Within LDA, KZnP in P63/mmc is found to have a cell volume V (Z = 2) of 135.2 Å³.

CoNbRu in No. 194 was studied in BEEF-vdW, where its unit cell volume equals 83.83 Å³ and its number of formula units Z equals 2.

La2MgMoO6 in No. 2 was studied in r²SCAN, where its conventional cell volume (10 atoms) equals 125.8 Å³ and its volume per atom equals 12.58 Å³.

Al2BaTe4 in No. 125 was studied in HSE06, where its cell volume equals 500.3 Å³ and its number of atoms in the cell equals 14.

Within PBE, Ce2Ge2NTi2 in No. 139 is found to have a volume of the conventional unit cell of 268.7 Å³, a number of formula units Z of 2 and a volume per atom of 19.19 Å³.

GdCu3(OH)6Cl3 in P-3m1 was studied in r2SCAN+U, where its unit-cell volume (Z = 1) equals 225.2 Å³.

Hf2PtSe6Te2V in No. 6 was studied in rev-vdW-DF2, where its cell volume V (12 atoms) equals 291.5 Å³.

Within optB88-vdW, Ta7W in No. 166 is found to have a cell volume V (hexagonal axes, Z = 3) of 428.7 Å³ and a volume per atom of 17.86 Å³.